Task: estimate the rev-vdW-DF2 result for YC (C2/m).
Answer: unit cell volume (16 atoms) 285.0 Å³

Q: What does PBEsol give for delta1-MoN?
A: The unit cell volume is 19.83 Å³, the number of formula units Z is 1 and the volume per atom is 9.916 Å³.

Task: estimate the r²SCAN+rVV10 result for Cd14SnTe16 (Cm, no. 8).
Answer: conventional cell volume 2153 Å³ and number of atoms in the cell 62

Q: What does PBEsol give for TaAg3 (Pm-3m, no. 221)?
A: The unit-cell volume is 68.58 Å³, the number of formula units Z is 1 and the volume per atom is 17.14 Å³.

Q: What does revPBE+D3 give for fluorite-type SrCl2?
A: The unit cell volume is 340.2 Å³, the number of formula units Z is 4 and the volume per atom is 28.35 Å³.

Task: estimate the HSE06 result for CrB-type YGe.
Answer: volume of the conventional unit cell (8 atoms) 181.2 Å³ and volume per atom 22.65 Å³

Q: What does SevenNet-l3i5 (machine-learned potential) give for SrCaAuN (Cmcm, no. 63)?
A: The conventional cell volume is 355.8 Å³ and the number of formula units Z is 4.

Q: What does PET-MAD-S 1.6 (machine-learned potential) give for bcc Li?
A: The conventional cell volume (2 atoms) is 42.73 Å³ and the volume per atom is 21.36 Å³.

Q: What does r²SCAN give for YZrZn2 (P4/mmm, no. 123)?
A: The volume of the unit cell (Z = 1) is 81.21 Å³.

Task: estimate the PET-MAD-S 1.6+D3(BJ) (machine-learned potential) result for hexagonal ZnTe (P63mc, no. 186).
Answer: conventional cell volume 111.9 Å³ and number of atoms in the cell 4

Q: What does PBEsol give for HfZrSnSiO8 (Pmmm)?
A: The conventional cell volume is 136.8 Å³ and the number of atoms in the cell is 12.

Q: What does PBEsol give for Ba2SrY3Ag3In3 (Imm2, no. 44)?
A: The cell volume (Z = 2) is 678.6 Å³.

Q: What does r²SCAN give for Rb2Ba(O2)2 (Ibam, no. 72)?
A: The unit cell volume is 557.2 Å³ and the number of atoms in the cell is 28.

Task: estimate the r²SCAN+rVV10 result for Cu2ZnGeTe3S (Cm).
Answer: volume of the unit cell 390.7 Å³ and number of formula units Z 2

Task: estimate the PBEsol result for Fe3NiN (Pm-3m, no. 221).
Answer: cell volume V (5 atoms) 51.11 Å³

Task: estimate the PET-OMat-S (machine-learned potential) result for Au2AgIn2 (Pmmn).
Answer: unit cell volume 218.8 Å³ and number of formula units Z 2